Simulation summary

compound & symmetry & method & result \\
\hline
FeGa$_{2}$Mn & Fm$\bar{3}$m & PET-OMat-S (machine-learned potential) & unit cell volume 204.9 Å³; number of atoms in the cell 16 \\
HgPt$_{2}$Sn$_{4}$ & R$\bar{3}$m & OFR2 & cell volume (hexagonal axes) 482.0 Å³; number of atoms in the cell 21; volume per atom 22.95 Å³ \\
GaInK$_{2}$Sb$_{2}$ & Cm & r²SCAN & cell volume 413.6 Å³; number of formula units Z 2 \\
GeOs$_{5}$Ti$_{4}$ & C2/m & r²SCAN & unit cell volume 288.6 Å³; number of formula units Z 2; volume per atom 14.43 Å³ \\
Au$_{3}$Bi$_{2}$Sn & I4/mmm & optB88-vdW & unit cell volume (12 atoms) 316.8 Å³ \\
Ca$_{3}$KN & P6$_{3}$/mmc & r²SCAN+rVV10 & unit cell volume (10 atoms) 366.5 Å³; volume per atom 36.65 Å³ \\
Al$_{7}$La$_{2}$ & P$\bar{3}$m1 & r²SCAN & unit cell volume (Z = 1) 190.7 Å³ \\
As$_{2}$GaIn$_{4}$P$_{3}$ & Imm2 & PET-OMat-S (machine-learned potential) & cell volume 530.0 Å³; number of atoms in the cell 20; volume per atom 26.50 Å³ \\
SnO (tin monoxide) & P2$_{1}$3 & r²SCAN & unit cell volume 145.4 Å³; number of formula units Z 4 \\
As$_{2}$Hf$_{3}$P$_{2}$Zr & P3m1 & r²SCAN & volume of the unit cell 151.2 Å³; number of formula units Z 1 \\
F$_{6}$GeKLi & P312 & PET-MAD-S 1.6 (machine-learned potential) & unit-cell volume (Z = 1) 128.6 Å³; volume per atom 14.29 Å³ \\
ZrGeO$_{4}$ (zirconium germanate) & I4$_{1}$/amd & r²SCAN & unit cell volume (Z = 4) 282.7 Å³; volume per atom 11.78 Å³ \\
MgTi2H6 & Immm & r²SCAN & cell volume V (18 atoms) 136.1 Å³ \\
In$_{2}$SSe$_{2}$ & Cm & vdW-DF3-opt1 & unit cell volume (Z = 2) 275.3 Å³ \\
BrCTh & C2/m & r²SCAN+D4 & conventional cell volume 285.5 Å³; number of atoms in the cell 12 \\
AgGdHgPt & F$\bar{4}$3m & PET-OMat-S (machine-learned potential) & cell volume V (16 atoms) 342.1 Å³ \\